{"formula": "tetragonal U₂ZrP₃", "sg": "I4/mmm", "xc": "PBE", "magnetic moment per atom [μB/atom]": 0.00}
{"formula": "LiIO3", "sg": "P63", "xc": "HSE06", "calculated min. direct gap [eV]": 5.22}
{"formula": "monoclinic CeOF₂", "sg": "P2₁/c", "xc": "r2SCAN", "formation energy from the elements [eV per atom]": -3.88}
{"formula": "orthorhombic Na₂SrSnS₄", "sg": "Fmm2", "xc": "a switching path (energies and Berry phases in r2SCAN+rVV10)", "intrinsic ferroelectric switching field Esw [MV/cm]": 27.7}